- CsClF in I4/mmm: PBEsol unit cell volume (Z = 4) 332.8 Å³
- Ag3CuCl4 in I-42m: r²SCAN unit cell volume (Z = 2) 394.3 Å³
- layered LiTiO2: PET-OMat-S (machine-learned potential) unit cell volume (hexagonal axes) 110.5 Å³, number of atoms in the cell 12
- L12 LaTl3 in Pm-3m: PBE unit cell volume (4 atoms) 117.7 Å³
- ZnCr2O4 (zinc chromite) in Fd-3m: rVV10 unit cell volume (Z = 8) 595.8 Å³, volume per atom 10.64 Å³
- Sr3IrO6 in Fm-3m: r²SCAN unit cell volume 610.4 Å³, number of formula units Z 4
- CaZnGeO4 in Pnma: r2SCAN+U unit cell volume (28 atoms) 361.5 Å³
- Cd5ZnS2Te4 in P3m1: r²SCAN unit cell volume (12 atoms) 367.7 Å³, volume per atom 30.64 Å³
- Mn3InAl5 in P4/nmm: r²SCAN unit cell volume (72 atoms) 1113 Å³, volume per atom 15.46 Å³
- WSn2 in P6_222: PBE unit cell volume (Z = 3) 179.4 Å³, volume per atom 19.93 Å³
- CdZn3Se4 in R3m: LDA unit cell volume (hexagonal axes) 555.8 Å³, number of atoms in the cell 24, volume per atom 23.16 Å³
- LaPd2Sb2 in P4/nmm: PBEsol unit cell volume (10 atoms) 222.8 Å³
- KNa3F4 in Pm-3m: PBE unit cell volume 121.4 Å³, number of formula units Z 1
- SnSi3 in Cm: PET-OMAD-S (machine-learned potential) unit cell volume (16 atoms) 370.3 Å³
- Hf4C2Te in R-3m: r²SCAN unit cell volume (hexagonal axes) 360.8 Å³, number of formula units Z 3, volume per atom 17.18 Å³
- NbRh2Al3 in P4/mmm: r²SCAN unit cell volume (6 atoms) 86.07 Å³
- LaRu3Ge2 in P6/mmm: r²SCAN unit cell volume 105.8 Å³, number of atoms in the cell 6, volume per atom 17.63 Å³
- VCo2B4 in Immm: HSE06 unit cell volume 105.6 Å³, number of atoms in the cell 14, volume per atom 7.543 Å³
- La4ZnGe3 in Pmm2: r²SCAN unit cell volume 218.6 Å³, number of formula units Z 1, volume per atom 27.32 Å³
- SnWO4 (tin(II) tungstate) in Pnna: r²SCAN unit cell volume (Z = 4) 330.7 Å³, volume per atom 13.78 Å³
- AuCu2AsTe4 in I-42m: PBEsol unit cell volume 433.5 Å³, number of atoms in the cell 16, volume per atom 27.09 Å³
- TlFe7Sc15GeS32 in Cm: r²SCAN unit cell volume (112 atoms) 2351 Å³
- LiSrBr2Cl in Pnma: r2SCAN+rVV10 unit cell volume (20 atoms) 502.8 Å³, volume per atom 25.14 Å³
- Rb2Mg2PBi in P4mm: LDA unit cell volume (Z = 1) 175.9 Å³